Within HSE06, CsNpTe2 (P63/mmc) is found to have a theoretical least direct gap of 1.88 eV. Within r²SCAN+rVV10, C9H12Cu2N8O3 (P-1) is found to have an energy above hull of 250 meV/atom, a cohesive energy of 4.65 eV/atom and a density of 2.04 g/cm³. orthorhombic Ir-Pd-Sn compound IrPdSn2 (#26) was studied in r²SCAN, where its mean Bader charge (Ir) equals -0.94 e, its mean Bader charge (Pd) equals -0.58 e and its mean Bader charge (Sn) equals 0.76 e. Ag4RuO5 (P2/c) was studied in r²SCAN, where its net moment equals 0.00 μB/atom.